According to r2SCAN meta-GGA, NaAlGe2O6 in P-4 has a crystallographic density Dx of 3.22 g/cc, an energy above the lowest-energy combination of other phases of 54 meV per atom and a cohesive energy of the solid of 5.14 eV/atom. According to r2SCAN+rVV10, BrSe₂ in Cm, No. 8 has a magnetic moment of 0.00 μ_B/atom. At the GGA-PBEsol level, B₈Hf₃Nb in P6/mmm, No. 191 shows a crystallographic density Dx of 10.35 g/cc, an average distance from each atom to its closest neighbor of 2.022 Å, a cell length a of 6.228 Å, a lattice parameter c of 3.414 Å, a mean nearest-neighbour (NN) distance of hafnium for a coordination number of 12 of 2.481 Å and a mean nearest-neighbour (NN) distance of niobium for a coordination number of 12 of 2.473 Å. According to r2SCAN with independent particles and r2SCAN's gap, where absorption reaches 1 per μm, GeHRbSi in Pmn2₁, No. 31 (remark: by direct transitions alone, 0.57 eV above the indirect gap) has a photon energy at which the absorption coefficient reaches 1 μm⁻¹ of 1.88 eV. According to r2SCAN+U, F₅FeRb₃ in P4/mmm, No. 123 has a crystallographic density Dx of 4.02 g/cc and an energy above the lowest-energy combination of other phases of 7 meV per atom. According to r2SCAN meta-GGA, Ba₂H₅Ir in I4mm, No. 107 has a cell volume per atom of 16.4 Å³ per atom. At the WC level, CrN₃TiW in P3̄m1, No. 164 (remark: doubtful: it includes the strain energy of another functional's geometry) shows an E_f of -1.06 eV/atom. At the r2SCAN meta-GGA level, Ti2B2C in R-3m shows a crystallographic density Dx of 4.68 g/cc, an energy above the lowest-energy combination of other phases of 9 meV per atom, a cohesive energy of the solid of 6.93 eV/atom and a DOS at EF of 0.10 per eV per atom. At the r2SCAN+D3 level, Cd(OH)2 in Pmn21 shows a crystallographic density Dx of 5.03 g/cc and an energy above the lowest-energy combination of other phases of 22 meV per atom. In the lab, Cd(OH)2 (phase not stated) shows a density of 4.79 g/cm³ (288 K, listed as trigonal or amorphous). According to r2SCAN meta-GGA, rock-salt FNa has a crystallographic density Dx of 2.88 g/cc, an energy above the lowest-energy combination of other phases of -637 meV per atom and a cohesive energy of the solid of 3.93 eV/atom. In the lab, it shows a density of 2.78 g/cm³ (villiaumite) and a cohesive energy of 3.92 eV per atom (NaCl structure). According to GGA-PBEsol, AsHfSi in P4/nmm, No. 129 has a cell volume per atom of 17.2 Å³ per atom. At the DFT-LDA level, AlGaO₃ in R3m, No. 160 shows a me* of 0.30 m_0.